| Crystal | Space group | Case | Theory | Computed bandgap energy [eV] |
|---|---|---|---|---|
| sodium silver gallium telluride NaAgGa$_2$Te$_4$ | #82 | -2.25% (001) biaxial strain, out-of-plane dimension fixed | GLLB-SC | 1.7 |